Within first-order quasi-harmonic phonons in HSE06 (with r2SCAN's k-mesh correction), Ag2MgGeSe4 in I-4 is found to have a highest thermal expansion in any direction at 300 K by HSE06 of 14.9 10⁻⁶/K.